Computed values

formula, space group, functional, result
KNbS3, Pm-3m, vdW-DF3-opt2, unit cell volume 113.2 Å³; number of atoms in the cell 5
BiSe3Tl3, R3m, r2SCAN, "unit cell volume (hexagonal axes, 21 atoms) 669.9 Å³"
Ge5Sn3, Aem2, r2SCAN, unit cell volume 1743 Å³; number of atoms in the cell 64; volume per atom 27.23 Å³
AgAu3Zn4, R-3m, MACE-MPA-0 (machine-learned potential), volume of the conventional unit cell (hexagonal axes) 387.3 Å³; number of formula units Z 3; volume per atom 16.14 Å³
BIn5P6, Cm, LDA, unit cell volume 528.4 Å³; number of atoms in the cell 24
Cu, Fm-3m, PBE, volume of the unit cell (4 atoms) 47.52 Å³
YScIrZn, F-43m, HSE06, cell volume V (16 atoms) 307.9 Å³
Ba2ThP2, P-3m1, r2SCAN+rVV10, cell volume 362.2 Å³; number of atoms in the cell 10; volume per atom 36.22 Å³
NS3Tl3, R3m, PBE, "unit-cell volume (hexagonal axes, Z = 3) 543.3 Å³"
AlO4Ta, P-4m2, PET-MAD-S 1.6+D3(BJ) (machine-learned potential), cell volume (6 atoms) 58.55 Å³; volume per atom 9.758 Å³
GeO3Si, Pm-3m, PBEsol, unit cell volume (Z = 1) 45.72 Å³
CdCsSb, P63/mmc, HSE06, unit cell volume 247.1 Å³; number of formula units Z 2